DFT results

Formula & Symmetry & Functional & Volume-normalized absorption cross section of a small nanosphere in water (400–700 nm) [μm²/μm³] & Volume-normalized absorption cross section of a small nanosphere in water (700–1350 nm) [μm²/μm³] \\
\hline
AcOsAl4Si2 & P4/mmm & r2SCAN & 12 & 5.6 \\
NiAs-type PdSb & - & r2SCAN & 22 & 3.7 \\
orthorhombic La$_{2}$Ni$_{4}$Cu$_{5}$ & #69 & r2SCAN & 19 & 4.7 \\
orthorhombic Ni$_{4}$GeSb & #63 & r2SCAN & 20 & 4.3 \\
SrMg4In4 & P42/nmc & r2SCAN & 11 & 2.8 \\
tetragonal Zr$_{2}$PtBe$_{2}$ & #127 & r2SCAN & 16 & 5.4 \\
tetragonal Ca$_{2}$RuZnN & #123 & r2SCAN & 26 & 6.1 \\
monoclinic Ca$_{2}$In$_{4}$Bi$_{3}$ & #12 & r2SCAN+rVV10 & 11 & 3.1 \\
tetragonal Zr$_{2}$WSi$_{2}$ & #127 & r2SCAN & 13 & 4.3 \\
orthorhombic Ba$_{2}$Zn$_{2}$In & #65 & r2SCAN & 31 & 6.8 \\
hexagonal Dy$_{2}$NiAs$_{2}$ & #194 & r2SCAN & 14 & 5.4 \\
EuRh3C & Pm-3m & r2SCAN & 13 & 3.4 \\
tetragonal LaNiRuP$_{2}$ & #119 & r2SCAN & 18 & 6.2 \\
tetragonal Y$_{5}$GeS$_{4}$ & #87 & r2SCAN & 20 & 25 \\
orthorhombic YMg$_{4}$Ag & #51 & r2SCAN & 18 & 3.5 \\
tetragonal ScZrFeRh & #99 & r2SCAN & 13 & 4.9 \\